Simulation summary

compound, space group, system, functional, remark, result
tetragonal ScTiRh2, No. 123, -, r2SCAN, -, real part of the dielectric constant at a wavelength of 633 nm -0.04; imaginary dielectric function ε_2(633 nm) 15
tetragonal VMn2Zn, No. 123, -, r2SCAN, -, interband part of Im ε(ω) at a photon energy of 3 eV 18; interband part of Im ε(ω) at a photon energy of 5 eV 7.5
Zr2NiRh, P21/m, -, r2SCAN, -, elastic modulus c46 -3.1 GPa
Al2AsP, I-42d, -, r2SCAN, -, ε_inf 7.77; ionic dielectric constant 2.10; refraction index 2.79; linear birefringence 0.001; reflectivity below the band gap 0.223; electronic polarizability α_e 14.3 Å³ per formula unit
orthorhombic B5N3PAs, No. 44, at 2 GPa, PET-OMat-S (machine-learned potential), -, average κ_L at 300 K 66.46 W m⁻¹ K⁻¹; directionally averaged lattice thermal conductivity at 300 K without isotope scattering 69.58 W m⁻¹ K⁻¹
TiSn3O8, Immm, Al on Ti's site, DD-RSH-CAM, further charges may be stable, "zero-phonon line (ZPL) for electron capture at q = 0 3.28 eV; reorganisation energy λ for electron capture by a centre of charge 0 1.46 eV; mean phonon energy of the q → q − 1 electron-capture transition with q = 0 53 meV; S (Huang–Rhys, lower bound) for e⁻ capture at q = 0 27.3; classical activation energy for non-radiative electron capture by a centre of charge 0 0.57 eV; peak emission energy E_em for electron capture at charge 0 (if radiative) 1.82 eV"
monoclinic Y6C2S, No. 12, -, r2SCAN, -, intensity reflection coefficient at 450 nm 29 %; intensity reflection coefficient at 550 nm 34 %; intensity reflection coefficient at 633 nm 37 %; intensity reflection coefficient at 650 nm 39 %
tetragonal SrIn2Sn2, No. 139, -, r2SCAN, -, interband part of Im ε(ω) at a photon energy of 0.5 eV 27; interband part of Im ε(ω) at a photon energy of 0.75 eV 11; interband part of Im ε(ω) at a photon energy of 1 eV 7.3; interband part of Im ε(ω) at a photon energy of 1.25 eV 6.8; interband part of Im ε(ω) at a photon energy of 1.5 eV 8.2; interband part of Im ε(ω) at a photon energy of 2 eV 25
Ca2Ru2B2C, C2/m, 99Ru Mössbauer spectrum, r2SCAN, -, isomer shift (IS) at the Ru site relative to Ru metal 0.10 mm/s; electric quadrupole interaction parameter eQV_zz for ruthenium 0.71 mm/s; EFG V_zz (Ru) 9.21 ×10²¹ V/m²; Ru-site field-gradient asymmetry parameter 0.06
orthorhombic TiBi2, No. 62, -, r2SCAN, -, V/N 24.8 A^3/atom
monoclinic Sc3RhGa3, No. 12, -, r2SCAN, -, elastic modulus c46 -3.0 GPa
Cr2F5, C2/c, -, r²SCAN+U, -, Cr-projected ⟨ω_ph⟩ 288 1/cm; F-projected ⟨ω_ph⟩ 310 1/cm
tetragonal AgHg2InSe4, No. 121, -, r²SCAN+rVV10, -, density 6.89 g/cm^3; ΔE vs. competing phases 13 meV per atom; energy of cohesion 2.63 eV per atom; total DOS at the Fermi energy 0.00 per eV per atom
GaTe1−xSx (x = 0.114), No. 194, random substitutional alloy, r²SCAN+rVV10, -, ΔH_f -0.44 eV per atom
monoclinic Mn4SnO8, No. 12, -, HSE06, -, ε_inf 4.45; refraction index 2.11; linear birefringence 0.384; reflectivity below the band gap 0.127; electronic polarizability α_e 20.3 Å³ per formula unit
RaSr2Mn2Si4O14, C2, -, r²SCAN+U, -, energy above hull (E_hull) 0.0 meV per atom; density 4.71 g/cm^3; heat of formation with spin-orbit effects included -3.033 eV per atom